DFT results

PET-OMat-S (machine-learned potential) gives cubic Ca<sub>4</sub>Mg<sub>3</sub>Cd (No. 229) a volume per atom of 30.4 Å³ per atom.
DFT-r2SCAN gives rhombohedral RhIrPt<sub>2</sub> (No. 160) a reflectance (λ = 450 nm) of 75 %, a reflectance (λ = 550 nm) of 78 %, a reflectance (λ = 633 nm) of 78 % and a reflectance (λ = 650 nm) of 79 %.
DFT-r2SCAN gives B20 manganese silicide ((001) biaxial strain, ε = +1.5%) an electronic density of states near the Fermi level (within about 0.2 eV) of 0.285 states/eV per atom, a spin polarization near the Fermi level of -52.38 %, a maximum spin magnetic moment on a single atom of 2.291 μ_B, an energy difference ΔE with respect to the unstrained lattice of 6.267 meV atom⁻¹ and a mean biaxial stress (tension positive) of 5.505 GPa. As measured, unstrained MnSi (B20, P213) has an ordered moment of 0.4 μB (for Mn, approximate, helical ordered state).
r²SCAN+rVV10 shifted to the HSE06 gap predicts that Na3PaSe4 (Cmmm) has a zero-frequency electronic refractive index of 2.36, an ion-clamped dielectric constant of 5.57, an index of refraction at 589 nm of 2.60, a long-wavelength birefringence of 0.264, a birefringence at 589 nm of 0.355 and a photon energy hν at the 1 per micron onset of direct absorption of 2.48 eV.
DFT-r2SCAN gives orthorhombic Rb<sub>3</sub>(O<sub>2</sub>)<sub>2</sub>F (No. 71) a shear modulus of 10 GPa and a Young's modulus of 27 GPa.
HSE06 + SOC predicts that tetragonal Cd<sub>2</sub>TeSe (No. 115) has an intrinsic σ/τ at 600 K of 5.6e-05 ×10¹⁸ per Ω m s and an intrinsic σ/τ at 900 K of 0.0041 ×10¹⁸ per Ω m s.
DFT-r2SCAN gives Fe and Mo on each other's sites in Mo2FeB2 (P4/mbm) (charge: 0) a site-exchange energy for two neighboring atoms of 1.57 eV.
r²SCAN+rVV10 predicts that Rb2TaBr4F2 (C2/m) has an electron density-of-states effective mass of 9.2 m_0, a N<sub>c</sub> at 300 K of 7e+20 per cm³, a gap to the next-higher conduction band in the same spin channel of 0.00 eV, a hole effective mass m<sub>p</sub>* of 25 m_0, a hole DOS effective mass of 14 m_0 and an effective density of states in the valence band at 300 K of 1.4e+21 per cm³.
DFT-r2SCAN predicts that rhombohedral LaCo<sub>2</sub>Ga (No. 166) has a plasma frequency ω<sub>p</sub> of 3.37 eV, an RMS Fermi velocity of 4.48 ×10⁵ m/s, a ρ<sub>0</sub> × λ of 21.0 ×10⁻¹⁶ Ω m², a lowest plasma frequency ω<sub>p</sub> of 2.74 eV, a maximum plasma frequency of 3.64 eV and a best-axis ρλ of 18.9 ×10⁻¹⁶ Ω m².
r²SCAN+rVV10 predicts that amorphous Si60Ba40 oxide (remark: a learned potential made the glass) has a density of 3.92 g/cm³.
r²SCAN+rVV10 gives monoclinic Cs<sub>2</sub>Ac<sub>2</sub>HfS<sub>6</sub> (No. 12) a mean Bader basin volume V<sub>Bader</sub> of Cs of 38.7 Å3, a mean Bader basin volume V<sub>Bader</sub> of Ac of 25.1 Å3, a mean Bader basin volume V<sub>Bader</sub> of Hf of 12.7 Å3 and a mean Bader basin volume V<sub>Bader</sub> of S of 34.7 Å3.
r²SCAN+U shifted to the HSE06 gap gives LaNbVO6 (C2) a photon energy hν at the 1 per micron onset of direct absorption of 3.07 eV, a theoretical onset energy in excess of the band gap E<sub>g</sub> of 0.03 eV, a photon energy hν at the 10 per micron onset of direct absorption of 4.76 eV, an α at 589 nm (direct transitions only) of 0.00 per μm and a maximum theoretical PV efficiency for a 0.5-micrometer-thick absorber (direct absorption only) of 2.2 %.
r²SCAN+rVV10 and r²SCAN predicts that tetragonal AgTe<sub>2</sub>Tm (remark: signs depend on the cell's orientation) has a piezoelectric charge coefficient d14 of -3.4 pC/N and a piezoelectric charge coefficient d36 of -13.2 pC/N.
DFT-r2SCAN predicts that orthorhombic CaB<sub>4</sub>S<sub>7</sub> (No. 31) has an energy above hull (E<sub>hull</sub>) of 43 meV atom⁻¹, an E<sub>coh</sub> per atom of 4.74 eV per atom and a density of 2.69 g/cm³.
DFT-r2SCAN gives HfNb2Fe9 (R-3m) a plasma frequency ω<sub>p</sub> of 2.62 eV, an RMS Fermi velocity of 2.41 ×10⁵ m/s, a ρ<sub>0</sub> × λ of 18.9 ×10⁻¹⁶ Ω m², a lowest plasma frequency ω<sub>p</sub> of 2.16 eV, a maximum plasma frequency of 2.82 eV and a best-axis ρλ of 16.4 ×10⁻¹⁶ Ω m².
r²SCAN+rVV10 gives trigonal Sc<sub>2</sub>CI<sub>2</sub> (No. 164) a formation enthalpy of -1.10 eV per atom.
DFT-PBEsol gives hexagonal Sr<sub>3</sub>BAsO<sub>3</sub> (No. 194) (remark: without LO-TO splitting) a highest Γ-point phonon frequency of 1231 1/cm.
DFT-r2SCAN gives Ba6Ti4Nb4O19 (Amm2) a bulk modulus of 132 GPa.
DFT-r2SCAN gives Sc5Pd3 (P63/mcm) an electric field gradient V<sub>zz</sub> at Pd of -2.35 ×10²¹ V/m², an asymmetry parameter η of the Pd EFG tensor of 0.16, a magnitude of the Pd quadrupole coupling constant of 37.5 MHz and a highest NQR transition frequency for Pd of 11.2 MHz.
DFT-r2SCAN predicts that La2MgPt4Si3 (P-4m2) has an imaginary part of the interband dielectric function at 3 eV of 8.7 and an imaginary part of the interband dielectric function at 5 eV of 7.9.
DFT-HSE06 gives orthorhombic BaCaSiBi (No. 47) a volume per atom of 31.0 Å³ per atom.
DFT-PBEsol gives the (001) surface of C54 TiGe2 (Fddd) a work function of 4.12 eV.
r²SCAN+rVV10 gives monoclinic YSnBr<sub>5</sub> (No. 11) an Y 4d electron count per atom (filled states) of 1.7, a Sn 5s electron count per atom (filled states) of 2.0, a band center ε_5s − E<sub>VBM</sub> of occupied Sn states of -4.67 eV, a Sn 5p electron count per atom (filled states) of 1.4, a Br 4p electron count per atom (filled states) of 5.3 and a band center ε_4p − E<sub>VBM</sub> of occupied Br states of -2.13 eV.
DFT-r2SCAN gives trigonal MnRh<sub>3</sub>In<sub>2</sub> (No. 164) a manganese site moment of 4.10 μ_B.